First-principles data

| compound | symmetry | case | method | remark | result |
|---|---|---|---|---|---|
| CoNiAg$_2$ | P$\bar{6}$m2 | - | PBEsol+DMFT | - | maximum long-time d-shell magnetic moment in the paramagnetic phase 1.570 μ_B; maximum instantaneous local moment of a d shell 1.846 μ_B |
| Ni$_4$N | Pm$\bar{3}$m | -2.4% biaxial strain in the (001) plane, other dimensions held | PBEsol+DMFT | - | maximum long-time d-shell magnetic moment in the paramagnetic phase 0.765 μ_B; maximum instantaneous local moment of a d shell 1.063 μ_B |
| La2Ni3MnSi4 | P-4m2 | on the lattice of La2Ni3MnGe4 | PBEsol+DMFT | - | maximum long-time d-shell magnetic moment in the paramagnetic phase 3.072 μ_B; maximum instantaneous local moment of a d shell 3.346 μ_B |
| MnReB$_8$ | P2/m | on the lattice of MnFeB8 | PBEsol+DMFT | - | maximum long-time d-shell magnetic moment in the paramagnetic phase 0.408 μ_B; maximum instantaneous local moment of a d shell 1.755 μ_B; quasiparticle mass renormalisation 1.534 |
| Sc$_3$Pd$_2$Hg | P4/mmm | on the lattice of Sc3Cu2Hg | PBEsol+DMFT | - | maximum long-time d-shell magnetic moment in the paramagnetic phase 0.022 μ_B; maximum instantaneous local moment of a d shell 0.751 μ_B; quasiparticle mass renormalisation 1.005 |
| Zr2TiCN2 | P3m1 | - | PBEsol+DMFT | - | maximum long-time d-shell magnetic moment in the paramagnetic phase 0.004 μ_B; maximum instantaneous local moment of a d shell 1.442 μ_B |
| TaMo$_6$(11$\bar{2}$0) | R$\bar{3}$ | 5.9 Å film | PBEsol+DMFT | - | maximum long-time d-shell magnetic moment in the paramagnetic phase 0.207 μ_B; maximum instantaneous local moment of a d shell 1.835 μ_B; quasiparticle mass renormalisation 1.141 |
| Mo$_4$ZrS$_{10}$ | P$\bar{3}$m1 | - | PBEsol+DMFT | - | maximum long-time d-shell magnetic moment in the paramagnetic phase 0.084 μ_B; maximum instantaneous local moment of a d shell 1.794 μ_B; quasiparticle mass renormalisation 1.097 |
| Nb$_2$C | P$\bar{3}$m1 | - | PBEsol+DMFT | - | maximum long-time d-shell magnetic moment in the paramagnetic phase 0.077 μ_B; maximum instantaneous local moment of a d shell 1.682 μ_B; quasiparticle mass renormalisation 1.077 |
| Ni$_{12}$AlAgCu$_2$ | P$\bar{1}$ | - | PBEsol+DMFT | - | maximum long-time d-shell magnetic moment in the paramagnetic phase 0.306 μ_B; maximum instantaneous local moment of a d shell 1.019 μ_B; quasiparticle mass renormalisation 2.135 |
| ZrTaFe$_2$Ir$_2$Ga$_2$ | P$\bar{4}$m2 | - | PBEsol+DMFT | - | maximum long-time d-shell magnetic moment in the paramagnetic phase 0.689 μ_B; maximum instantaneous local moment of a d shell 1.794 μ_B; quasiparticle mass renormalisation 2.102 |
| Mn$_5$HgS$_2$Te$_4$ | P3m1 | - | PBEsol+DMFT | not the ground state | maximum long-time d-shell magnetic moment in the paramagnetic phase 4.846 μ_B; maximum instantaneous local moment of a d shell 4.862 μ_B |
| cubic SrFeO$_3$ | - | Fe-site Ge (GeFe), 25% Ge | PBEsol+DMFT | - | maximum long-time d-shell magnetic moment in the paramagnetic phase 3.750 μ_B; maximum instantaneous local moment of a d shell 3.911 μ_B |
| TiN | P$\bar{6}$m2 | - | PBEsol+DMFT | - | maximum long-time d-shell magnetic moment in the paramagnetic phase 0.218 μ_B; maximum instantaneous local moment of a d shell 1.431 μ_B; quasiparticle mass renormalisation 1.293 |
| FePtNi$_2$(100) | I4/mmm | 5.5 Å film | PBEsol+DMFT | - | maximum long-time d-shell magnetic moment in the paramagnetic phase 2.875 μ_B; maximum instantaneous local moment of a d shell 2.983 μ_B |
| RuO$_3$ | P6$_3$22 | O-site S (SO), 1 in 18 | PBEsol+DMFT | - | maximum long-time d-shell magnetic moment in the paramagnetic phase 0.222 μ_B; maximum instantaneous local moment of a d shell 1.688 μ_B |